GGA-PBE gives rhombohedral LiAgTa2O6 (R32, no. 155) a conventional cell volume (hexagonal axes) of 351.2 Å³ and a number of formula units Z of 3.